Computed values

According to r2SCAN+D4+SOC, La7Bi3N2 (No. 65) has a cell volume V (Z = 2) of 665.4 Å³.

At the r2SCAN+U+rVV10 level, K2MnBr4Cl2 (No. 12) shows a unit-cell volume (18 atoms) of 497.2 Å³.

At the PBE level, SrTa2NbC6 (No. 8) shows a volume of the unit cell (Z = 2) of 252.8 Å³.

According to r2SCAN+rVV10, ZrTa2 (No. 139) has a unit cell volume of 117.3 Å³, a number of formula units Z of 2 and a volume per atom of 19.55 Å³.

According to PBEsol, HfTa2B6 (No. 191) has a cell volume V (9 atoms) of 83.07 Å³ and a volume per atom of 9.230 Å³.

At the MACE-MPA-0 (machine-learned potential) level, Sr3Sc2O6 (I4/mmm) shows a unit cell volume of 339.1 Å³ and a number of formula units Z of 2.

At the r2SCAN+U level, AlV2O6 (No. 4) shows a volume of the unit cell of 172.4 Å³ and a number of formula units Z of 2.

At the PBEsol level, SnO (No. 189) shows a cell volume (Z = 3) of 98.77 Å³.

At the HSE06 level, Th2N2S (P-3m1) shows a conventional cell volume (Z = 1) of 96.00 Å³.

At the r2SCAN level, hexagonal close-packed Os shows a volume of the conventional unit cell (2 atoms) of 28.08 Å³.

According to r2SCAN+U, MgFeF6 (I4/mmm) has a unit cell volume of 221.9 Å³, a number of atoms in the cell of 16 and a volume per atom of 13.87 Å³.

At the rMS-RPBEl level, IrPt3 (Pm-3m) shows a unit-cell volume (Z = 1) of 58.88 Å³.

According to Stillinger-Weber (force field), HgZn4S2Te3 (No. 8) has a unit cell volume of 515.3 Å³, a number of formula units Z of 2 and a volume per atom of 25.76 Å³.

According to r2SCAN, Ta6CrAl (No. 200) has a cell volume (8 atoms) of 137.4 Å³ and a volume per atom of 17.17 Å³.

According to r2SCAN, Ti2FeCoIr2In2 (No. 115) has a unit-cell volume of 121.7 Å³ and a number of atoms in the cell of 8.

At the LDA level, ordered CdTe0.5S0.5 (No. 123) shows a cell volume V (4 atoms) of 93.07 Å³.